Computed values

monoclinic Cu2HgGeTeSe3 [Cm], electron carriers; r2SCAN+SOC (remark: The undoped crystal's own electrons and holes change the coefficient by 10 μV/K or more up to 10¹⁹ per cm³ at 300 K, up to 10¹⁹ at 600 K and up to 10²⁰ at 900 K, and the second set's often at heavier doping and lower temperature too. Those values hang on the overlap, and on giving electrons and holes the same relaxation time. r2SCAN can close a real gap. HSE06 gives these bands a gap of 0.38 eV); thermoelectric power (TEP) at 600 K with doping of 1e+18 per cubic centimetre: -55 uV/K; thermoelectric power (TEP) at 600 K with doping of 1e+19 per cubic centimetre: -75 uV/K; thermoelectric power (TEP) at 600 K with doping of 1e+20 per cubic centimetre: -86 uV/K
orthorhombic Ca2BN2Cl [Pnma], electron carriers; HSE06+SOC; thermoelectric power (TEP) at 600 K with doping of 1e+18 per cubic centimetre: -477 uV/K; thermoelectric power (TEP) at 600 K with doping of 1e+19 per cubic centimetre: -282 uV/K; thermoelectric power (TEP) at 600 K with doping of 1e+20 per cubic centimetre: -115 uV/K
Na2ZnAlF7 [Imma], electrons; HSE06+SOC; thermoelectric power (TEP) at 600 K with doping of 1e+18 per cubic centimetre: -506 uV/K; thermoelectric power (TEP) at 600 K with doping of 1e+19 per cubic centimetre: -310 uV/K; thermoelectric power (TEP) at 600 K with doping of 1e+20 per cubic centimetre: -133 uV/K
rhombohedral CdInSbTe [R3m], p-type transport; r2SCAN+SOC (remark: The undoped crystal's own electrons and holes change the coefficient by 10 μV/K or more up to 10¹⁸ per cm³ at 600 K and up to 10¹⁹ at 900 K, and the second set's often at heavier doping and lower temperature too. Those values, of which some even have their sign reversed, hang on the gap, and on giving electrons and holes the same relaxation time. r2SCAN usually makes a gap too narrow. HSE06 gives these bands a gap of 0.55 eV); thermoelectric power (TEP) at 600 K with doping of 1e+18 per cubic centimetre: 337 uV/K; thermoelectric power (TEP) at 600 K with doping of 1e+19 per cubic centimetre: 296 uV/K; thermoelectric power (TEP) at 600 K with doping of 1e+20 per cubic centimetre: 147 uV/K; thermoelectric power (TEP) at 600 K with doping of 1e+21 per cubic centimetre: 50 uV/K
KH4C2PO6 [P21], electrons; HSE06+SOC (remark: The electrons are so heavy that they may hop rather than move in bands, which the calculation assumes); thermoelectric power (TEP) at 600 K with doping of 1e+18 per cubic centimetre: -788 uV/K; thermoelectric power (TEP) at 600 K with doping of 1e+19 per cubic centimetre: -589 uV/K; thermoelectric power (TEP) at 600 K with doping of 1e+20 per cubic centimetre: -391 uV/K; thermoelectric power (TEP) at 600 K with doping of 1e+21 per cubic centimetre: -190 uV/K
Zn2TeSe [P-4m2], electrons; r2SCAN+SOC; thermoelectric power (TEP) at 600 K with doping of 1e+18 per cubic centimetre: -327 uV/K; thermoelectric power (TEP) at 600 K with doping of 1e+19 per cubic centimetre: -150 uV/K; thermoelectric power (TEP) at 600 K with doping of 1e+20 per cubic centimetre: -59 uV/K
monoclinic NbSe2Br2 [C2/m], p-type transport; HSE06+SOC; thermoelectric power (TEP) at 600 K with doping of 1e+18 per cubic centimetre: 711 uV/K; thermoelectric power (TEP) at 600 K with doping of 1e+19 per cubic centimetre: 513 uV/K; thermoelectric power (TEP) at 600 K with doping of 1e+20 per cubic centimetre: 316 uV/K; thermoelectric power (TEP) at 600 K with doping of 1e+21 per cubic centimetre: 127 uV/K
cubic Cs2SnI6 [Fm-3m], electron carriers; r2SCAN+SOC (remark: The undoped crystal's own electrons and holes change the coefficient by 10 μV/K or more up to 10¹⁸ per cm³ at 300 K, up to 10¹⁹ at 600 K and up to 10¹⁹ at 900 K, and the second set's often at heavier doping and lower temperature too. Those values hang on the gap, and on giving electrons and holes the same relaxation time. r2SCAN usually makes a gap too narrow. HSE06 gives these bands a gap of 0.64 eV); thermoelectric power (TEP) at 600 K with doping of 1e+18 per cubic centimetre: -133 uV/K; thermoelectric power (TEP) at 600 K with doping of 1e+19 per cubic centimetre: -183 uV/K; thermoelectric power (TEP) at 600 K with doping of 1e+20 per cubic centimetre: -84 uV/K
orthorhombic C4H6ClLiN2 [Pca2_1], electron carriers; r2SCAN+SOC (remark: The electrons are so heavy that they may hop rather than move in bands, which the calculation assumes); thermoelectric power (TEP) at 600 K with doping of 1e+18 per cubic centimetre: -734 uV/K; thermoelectric power (TEP) at 600 K with doping of 1e+19 per cubic centimetre: -536 uV/K; thermoelectric power (TEP) at 600 K with doping of 1e+20 per cubic centimetre: -339 uV/K; thermoelectric power (TEP) at 600 K with doping of 1e+21 per cubic centimetre: -153 uV/K
rocksalt RbF [Fm-3m], electron carriers; HSE06+SOC; thermoelectric power (TEP) at 600 K with doping of 1e+18 per cubic centimetre: -488 uV/K; thermoelectric power (TEP) at 600 K with doping of 1e+19 per cubic centimetre: -292 uV/K; thermoelectric power (TEP) at 600 K with doping of 1e+20 per cubic centimetre: -120 uV/K
monoclinic HgCdO2 [C2/m], electron carriers; r2SCAN+SOC (remark: The undoped crystal's own electrons and holes change the coefficient by 10 μV/K or more up to 10¹⁸ per cm³ at 900 K, and the second set's often at heavier doping and lower temperature too. Those values hang on the gap, and on giving electrons and holes the same relaxation time. r2SCAN usually makes a gap too narrow. HSE06 gives these bands a gap of 1.97 eV); thermoelectric power (TEP) at 600 K with doping of 1e+18 per cubic centimetre: -467 uV/K; thermoelectric power (TEP) at 600 K with doping of 1e+19 per cubic centimetre: -272 uV/K; thermoelectric power (TEP) at 600 K with doping of 1e+20 per cubic centimetre: -106 uV/K
magnetoplumbite-type CaAl12O19, p-type transport; r2SCAN+SOC; thermoelectric power (TEP) at 600 K with doping of 1e+18 per cubic centimetre: 625 uV/K; thermoelectric power (TEP) at 600 K with doping of 1e+19 per cubic centimetre: 427 uV/K; thermoelectric power (TEP) at 600 K with doping of 1e+20 per cubic centimetre: 229 uV/K; thermoelectric power (TEP) at 600 K with doping of 1e+21 per cubic centimetre: 43 uV/K
trigonal SrNbVO6 [P3], electron carriers; HSE06+SOC (remark: The electrons are so heavy that they may hop rather than move in bands, which the calculation assumes); thermoelectric power (TEP) at 600 K with doping of 1e+18 per cubic centimetre: -854 uV/K; thermoelectric power (TEP) at 600 K with doping of 1e+19 per cubic centimetre: -656 uV/K; thermoelectric power (TEP) at 600 K with doping of 1e+20 per cubic centimetre: -457 uV/K; thermoelectric power (TEP) at 600 K with doping of 1e+21 per cubic centimetre: -259 uV/K
monoclinic KHCO3 [P2_1/c], p-type transport; HSE06+SOC (remark: The holes are so heavy that they may hop rather than move in bands, which the calculation assumes); thermoelectric power (TEP) at 600 K with doping of 1e+18 per cubic centimetre: 778 uV/K; thermoelectric power (TEP) at 600 K with doping of 1e+19 per cubic centimetre: 579 uV/K; thermoelectric power (TEP) at 600 K with doping of 1e+20 per cubic centimetre: 381 uV/K; thermoelectric power (TEP) at 600 K with doping of 1e+21 per cubic centimetre: 183 uV/K
tetragonal HfZr2Pt4Sb4 [I-42m], p-type transport; r2SCAN+SOC (remark: The undoped crystal's own electrons and holes change the coefficient by 10 μV/K or more up to 10¹⁸ per cm³ at 900 K, and the second set's often at heavier doping and lower temperature too. Those values hang on the gap, and on giving electrons and holes the same relaxation time. HSE06 gives these bands a gap of 1.15 eV); thermoelectric power (TEP) at 600 K with doping of 1e+18 per cubic centimetre: 654 uV/K; thermoelectric power (TEP) at 600 K with doping of 1e+19 per cubic centimetre: 456 uV/K; thermoelectric power (TEP) at 600 K with doping of 1e+20 per cubic centimetre: 268 uV/K; thermoelectric power (TEP) at 600 K with doping of 1e+21 per cubic centimetre: 109 uV/K
orthorhombic Ca2ScGaS5 [Cmc2_1], p-type transport; HSE06+SOC; thermoelectric power (TEP) at 600 K with doping of 1e+18 per cubic centimetre: 646 uV/K; thermoelectric power (TEP) at 600 K with doping of 1e+19 per cubic centimetre: 450 uV/K; thermoelectric power (TEP) at 600 K with doping of 1e+20 per cubic centimetre: 263 uV/K; thermoelectric power (TEP) at 600 K with doping of 1e+21 per cubic centimetre: 113 uV/K
rhombohedral Cd4TeS3 [R3m], p-type transport; r2SCAN+SOC (remark: The undoped crystal's own electrons and holes change the coefficient by 10 μV/K or more up to 10¹⁹ per cm³ at 300 K, up to 10¹⁹ at 600 K and up to 10²⁰ at 900 K, and the second set's often at heavier doping and lower temperature too. Those values, of which some even have their sign reversed, hang on the gap, and on giving electrons and holes the same relaxation time. r2SCAN usually makes a gap too narrow. HSE06 gives these bands a gap of 0.37 eV); thermoelectric power (TEP) at 600 K with doping of 1e+18 per cubic centimetre: -33 uV/K; thermoelectric power (TEP) at 600 K with doping of 1e+19 per cubic centimetre: 57 uV/K; thermoelectric power (TEP) at 600 K with doping of 1e+20 per cubic centimetre: 89 uV/K
orthorhombic YOF [Pnma], p-type transport; r2SCAN+SOC; thermoelectric power (TEP) at 600 K with doping of 1e+18 per cubic centimetre: 815 uV/K; thermoelectric power (TEP) at 600 K with doping of 1e+19 per cubic centimetre: 617 uV/K; thermoelectric power (TEP) at 600 K with doping of 1e+20 per cubic centimetre: 420 uV/K; thermoelectric power (TEP) at 600 K with doping of 1e+21 per cubic centimetre: 234 uV/K
elpasolite Cs2KScCl6 [Fm-3m], electron carriers; r2SCAN+SOC; thermoelectric power (TEP) at 600 K with doping of 1e+18 per cubic centimetre: -796 uV/K; thermoelectric power (TEP) at 600 K with doping of 1e+19 per cubic centimetre: -597 uV/K; thermoelectric power (TEP) at 600 K with doping of 1e+20 per cubic centimetre: -399 uV/K; thermoelectric power (TEP) at 600 K with doping of 1e+21 per cubic centimetre: -198 uV/K
trigonal Ge5As2Te8 [P-3m1], electron carriers; HSE06+SOC; thermoelectric power (TEP) at 600 K with doping of 1e+20 per cubic centimetre: -151 uV/K
monoclinic Sr2ZnSbP [P2_1/m], p-type transport; HSE06+SOC; thermoelectric power (TEP) at 600 K with doping of 1e+18 per cubic centimetre: 448 uV/K; thermoelectric power (TEP) at 600 K with doping of 1e+19 per cubic centimetre: 256 uV/K; thermoelectric power (TEP) at 600 K with doping of 1e+20 per cubic centimetre: 101 uV/K
CaRh2Si2 [I4/mmm], holes; HSE06+SOC; thermoelectric power (TEP) at 600 K with doping of 1e+18 per cubic centimetre: 2 uV/K; thermoelectric power (TEP) at 600 K with doping of 1e+19 per cubic centimetre: 2 uV/K; thermoelectric power (TEP) at 600 K with doping of 1e+20 per cubic centimetre: 2 uV/K; thermoelectric power (TEP) at 600 K with doping of 1e+21 per cubic centimetre: 1 uV/K
monoclinic Ba(OH)2 [P2_1/c], electron carriers; r2SCAN+SOC; thermoelectric power (TEP) at 600 K with doping of 1e+18 per cubic centimetre: -479 uV/K; thermoelectric power (TEP) at 600 K with doping of 1e+19 per cubic centimetre: -284 uV/K; thermoelectric power (TEP) at 600 K with doping of 1e+20 per cubic centimetre: -114 uV/K
cubic Ca3SiO [Pm-3m], electron carriers; HSE06+SOC; thermoelectric power (TEP) at 600 K with doping of 1e+18 per cubic centimetre: -395 uV/K; thermoelectric power (TEP) at 600 K with doping of 1e+19 per cubic centimetre: -250 uV/K; thermoelectric power (TEP) at 600 K with doping of 1e+20 per cubic centimetre: -102 uV/K
orthorhombic La4O4Se2S [Amm2], electron carriers; HSE06+SOC; thermoelectric power (TEP) at 600 K with doping of 1e+18 per cubic centimetre: -584 uV/K; thermoelectric power (TEP) at 600 K with doping of 1e+19 per cubic centimetre: -388 uV/K; thermoelectric power (TEP) at 600 K with doping of 1e+20 per cubic centimetre: -207 uV/K; thermoelectric power (TEP) at 600 K with doping of 1e+21 per cubic centimetre: -71 uV/K
rhombohedral SrZn(CO3)2 [R-3], electron carriers; r2SCAN+SOC; thermoelectric power (TEP) at 600 K with doping of 1e+18 per cubic centimetre: -587 uV/K; thermoelectric power (TEP) at 600 K with doping of 1e+19 per cubic centimetre: -389 uV/K; thermoelectric power (TEP) at 600 K with doping of 1e+20 per cubic centimetre: -200 uV/K; thermoelectric power (TEP) at 600 K with doping of 1e+21 per cubic centimetre: -63 uV/K
HfGa2 [I41/amd], electrons; r2SCAN+SOC (remark: The undoped crystal's own electrons and holes change the coefficient by 10 μV/K or more up to 10²¹ per cm³ at 300 K, up to 10²¹ at 600 K and up to 10²¹ at 900 K, and the second set's often at heavier doping and lower temperature too. Those values, of which some even have their sign reversed, hang on the overlap, and on giving electrons and holes the same relaxation time. HSE06 gives these bands no gap); thermoelectric power (TEP) at 600 K with doping of 1e+21 per cubic centimetre: 9 uV/K
Sr5(PO4)3F [P63/m], electrons; HSE06+SOC; thermoelectric power (TEP) at 600 K with doping of 1e+18 per cubic centimetre: -488 uV/K; thermoelectric power (TEP) at 600 K with doping of 1e+19 per cubic centimetre: -292 uV/K; thermoelectric power (TEP) at 600 K with doping of 1e+20 per cubic centimetre: -120 uV/K
triclinic SrGa2(P2O7)2 [P-1], p-type transport; r2SCAN+SOC; thermoelectric power (TEP) at 600 K with doping of 1e+18 per cubic centimetre: 777 uV/K; thermoelectric power (TEP) at 600 K with doping of 1e+19 per cubic centimetre: 579 uV/K; thermoelectric power (TEP) at 600 K with doping of 1e+20 per cubic centimetre: 381 uV/K; thermoelectric power (TEP) at 600 K with doping of 1e+21 per cubic centimetre: 186 uV/K
Zn2SiS4 [I-42m], holes; HSE06+SOC; thermoelectric power (TEP) at 600 K with doping of 1e+18 per cubic centimetre: 716 uV/K; thermoelectric power (TEP) at 600 K with doping of 1e+19 per cubic centimetre: 518 uV/K; thermoelectric power (TEP) at 600 K with doping of 1e+20 per cubic centimetre: 328 uV/K; thermoelectric power (TEP) at 600 K with doping of 1e+21 per cubic centimetre: 170 uV/K
tetragonal Rb3Nb(O2)4 [I-42m], p-type transport; HSE06+SOC (remark: The holes are so heavy that they may hop rather than move in bands, which the calculation assumes); thermoelectric power (TEP) at 600 K with doping of 1e+18 per cubic centimetre: 799 uV/K; thermoelectric power (TEP) at 600 K with doping of 1e+19 per cubic centimetre: 600 uV/K; thermoelectric power (TEP) at 600 K with doping of 1e+20 per cubic centimetre: 402 uV/K; thermoelectric power (TEP) at 600 K with doping of 1e+21 per cubic centimetre: 202 uV/K
rhombohedral CdAl4P4Se [R3m], p-type transport; r2SCAN+SOC; thermoelectric power (TEP) at 600 K with doping of 1e+18 per cubic centimetre: 565 uV/K; thermoelectric power (TEP) at 600 K with doping of 1e+19 per cubic centimetre: 368 uV/K; thermoelectric power (TEP) at 600 K with doping of 1e+20 per cubic centimetre: 188 uV/K; thermoelectric power (TEP) at 600 K with doping of 1e+21 per cubic centimetre: 90 uV/K